DFT results

compound  method  remark  insulator density [g/cm³]  insulator's optical permittivity
amorphous ScYO₃/GaN  r2SCAN meta-GGA  a learned potential made the glass  4.396  3.976
amorphous Al₀.₆Hf₀.₄O₁.₀₃N₀.₄₄/GaN  r2SCAN meta-GGA  a learned potential made the glass  6.053  3.970
amorphous Mg₀.₉Nb₀.₁O₁.₁₅/Si₃Ge  r2SCAN meta-GGA  a learned potential made the glass; this method failed its lab check  3.254  3.134
amorphous Hf₀.₈Ba₀.₂O₁.₈/GaN  r2SCAN meta-GGA  a learned potential made the glass  7.847  3.742
amorphous Ga₂Sn₂O₇/ML WSe₂  r2SCAN meta-GGA  a learned potential made the glass; this method failed its lab check  5.742  3.838
amorphous Ge₀.₉Ga₀.₁O₁.₉₅/4H-SiC  r2SCAN meta-GGA  a learned potential made the glass  3.535  2.541
amorphous InLaO₃/GaN  r2SCAN meta-GGA  a learned potential made the glass  6.370  4.202
amorphous Ho₂Si₂O₇/Si  r2SCAN meta-GGA  a learned potential made the glass; this method failed its lab check  5.443  2.936